When Pb2TeSe6 (C2/m, monoclinic) is calculated with r2SCAN+rVV10, the formation energy is -0.2 eV per atom. When K2NpS3 (C2/m, monoclinic) is calculated with r2SCAN+rVV10, the formation energy is -1.8 eV per atom. We ran DFT-r2SCAN on V6Al2C (Immm, orthorhombic) and found that its formation energy is -0.3 eV per atom. We ran r2SCAN+D3(BJ) on InAl7N5P3 (Pm) and found that its formation energy is -0.8 eV per atom.